Formula; Symmetry; Method; Result
wurtzite ZnO; -; PW91; unit cell volume (4 atoms) 49.37 Å³
NiBaO3; R-3m; r2SCAN meta-GGA; volume of the conventional unit cell (hexagonal axes, 75 atoms) 967.5 Å³
Ga2LuLaO6; C2/c; r2SCAN meta-GGA; unit cell volume (Z = 4) 546.0 Å³
AgCuB2Se4; I-4; DFT (PBEsol); "cell volume V 282.6 Å³; number of formula units Z 2; volume per atom 17.66 Å³"
β-Hg3K2Ge2S8; -; r²SCAN+rVV10; unit-cell volume (30 atoms) 768.0 Å³
Cu9Mg2InSn4Te16; P-4; r²SCAN+rVV10; "cell volume V 930.9 Å³; number of formula units Z 1; volume per atom 29.09 Å³"
delafossite AlCuO2; R-3m; r²SCAN+D3(BJ); "volume of the conventional unit cell (hexagonal axes) 117.4 Å³; number of atoms in the cell 12"
Sn2ZrSe6; C2/m; rev-vdW-DF2; cell volume (Z = 2) 469.5 Å³